First-principles data

At the PET-OMat-S+D3(BJ) (machine-learned potential) level, a two-dimensional (2D) nanosheet of Bi3SbTe6 in Cm (1L nanosheet) shows a cleaving energy of 0.40 J m⁻².